MEAM (force field) gives Co<sub>7</sub>Ti in P-6m2 a unit cell volume (8 atoms) of 91.25 Å³.